Calculated properties

We ran r2SCAN meta-GGA on La4Ni2N (C2/m, monoclinic) and found that its 2p-projected electron count per N site in the occupied bands is 3.9 and its occupied N 2p band center relative to the Fermi level is -3.00 eV.
When RbHg2UI6 (R-3) is calculated with r2SCAN+U, the 4p-projected electron count per Rb site in the occupied bands is 6.0, the centroid of the occupied Rb 4p PDOS (E_VBM = 0) is -10.30 eV, the 5d-projected electron count per Hg site in the occupied bands is 10, the centroid of the occupied Hg 5d PDOS (E_VBM = 0) is -4.06 eV, the 6d-projected electron count per U site in the occupied bands is 2.7 and the 5f-projected electron count per U site in the occupied bands is 2.8.
We ran r2SCAN+U on Fe6OF11 (P1) and found that its 3d-projected electron count per Fe site in the occupied bands is 6.1, its centroid of the occupied Fe 3d PDOS (E_VBM = 0) is -3.89 eV, its 2p-projected electron count per O site in the occupied bands is 5.2, its centroid of the occupied O 2p PDOS (E_VBM = 0) is -3.26 eV, its 2p-projected electron count per F site in the occupied bands is 5.7 and its centroid of the occupied F 2p PDOS (E_VBM = 0) is -5.68 eV.
When Sc3GeN (Cmcm, orthorhombic) is calculated with r2SCAN meta-GGA, the 3d-projected electron count per Sc site in the occupied bands is 1.7, the occupied Sc 3d band center relative to the Fermi level is -2.07 eV, the 4s-projected electron count per Ge site in the occupied bands is 1.5, the occupied Ge 4s band center relative to the Fermi level is -8.81 eV, the 4p-projected electron count per Ge site in the occupied bands is 3.3 and the occupied Ge 4p band center relative to the Fermi level is -2.55 eV.
When silver telluride (P212121, orthorhombic) is calculated with r2SCAN meta-GGA, the 4d-projected electron count per Ag site in the occupied bands is 9.9, the occupied Ag 4d band center relative to the Fermi level is -4.64 eV, the 5s-projected electron count per Te site in the occupied bands is 1.9, the occupied Te 5s band center relative to the Fermi level is -11.69 eV, the 5p-projected electron count per Te site in the occupied bands is 4.7 and the occupied Te 5p band center relative to the Fermi level is -3.13 eV.
When HfTiAs (Pnma, orthorhombic) is calculated with r2SCAN meta-GGA, the 4p-projected electron count per As site in the occupied bands is 3.8 and the occupied As 4p band center relative to the Fermi level is -4.35 eV.
When AgSc(SeO4)2 (C2/m) is calculated with r2SCAN meta-GGA, the 2p-projected electron count per O site in the occupied bands is 4.9 and the centroid of the occupied O 2p PDOS (E_VBM = 0) is -3.72 eV.
When SmMn2Ge2 (I4/mmm, tetragonal) is calculated with r2SCAN meta-GGA, the 5d-projected electron count per Sm site in the occupied bands is 2.2, the occupied Sm 5d band center relative to the Fermi level is -2.68 eV, the 3d-projected electron count per Mn site in the occupied bands is 5.6, the occupied Mn 3d band center relative to the Fermi level is -3.14 eV, the 4s-projected electron count per Ge site in the occupied bands is 1.4 and the occupied Ge 4s band center relative to the Fermi level is -9.26 eV.
We ran r2SCAN meta-GGA on PrPtSn (Pnma, orthorhombic) and found that its 5p-projected electron count per Sn site in the occupied bands is 2.8 and its occupied Sn 5p band center relative to the Fermi level is -2.77 eV.
When Y2Zr4Zn3N3 (C2/c, monoclinic) is calculated with r2SCAN meta-GGA, the 2p-projected electron count per N site in the occupied bands is 4.1 and the occupied N 2p band center relative to the Fermi level is -4.65 eV.
When MgIn3Ga3 (R-3, rhombohedral) is calculated with r2SCAN meta-GGA, the 4p-projected electron count per Ga site in the occupied bands is 1.9 and the occupied Ga 4p band center relative to the Fermi level is -3.78 eV.
We ran r2SCAN meta-GGA on elpasolite Rb2KBiF6 and found that its 4p-projected electron count per Rb site in the occupied bands is 6.0, its centroid of the occupied Rb 4p PDOS (E_VBM = 0) is -9.67 eV, its 3p-projected electron count per K site in the occupied bands is 6.0, its centroid of the occupied K 3p PDOS (E_VBM = 0) is -10.62 eV, its 6s-projected electron count per Bi site in the occupied bands is 1.8 and its centroid of the occupied Bi 6s PDOS (E_VBM = 0) is -7.03 eV.